Computed values

r2SCAN run on Ti5Sn (space group Cmmm, no. 65) (remark: metallic, and in good metals electrons carry most of the heat) finished: Wiedemann–Franz estimate of κ_e at T = 300 K = 8.8 W/m-K, B/G = 1.89, compressional wave velocity = 5.87 km/s, transverse speed of sound = 3.27 km/s, average sound speed v_avg = 3.64 km/s, θ_Debye = 414 K, κ_min = 1.0 W/m-K
r2SCAN run on Zr2As3Se (space group P4mm, no. 99) (remark: metallic, and in good metals electrons carry most of the heat) finished: Wiedemann–Franz estimate of κ_e at T = 300 K = 35 W/m-K, B/G = 1.81, compressional wave velocity = 5.41 km/s, transverse speed of sound = 3.05 km/s, average sound speed v_avg = 3.40 km/s, θ_Debye = 375 K, κ_min = 0.88 W/m-K
r2SCAN run on Ti2RhPdGa2 (space group P-6m2, no. 187) (remark: metallic, and in good metals electrons carry most of the heat) finished: Wiedemann–Franz estimate of κ_e at T = 300 K = 25 W/m-K, B/G = 3.37, compressional wave velocity = 5.25 km/s, transverse speed of sound = 2.42 km/s, average sound speed v_avg = 2.73 km/s, θ_Debye = 331 K, κ_min = 0.93 W/m-K
r2SCAN run on Heusler-type Mn3Si (remark: metallic, and in good metals electrons carry most of the heat) finished: electronic contribution to the thermal conductivity (WF law, PBEsol, 300 K) = 18 W/m-K, B/G = 2.39, compressional wave velocity = 6.51 km/s, transverse speed of sound = 3.37 km/s, average sound speed v_avg = 3.77 km/s, θ_Debye = 501 K, κ_min = 1.5 W/m-K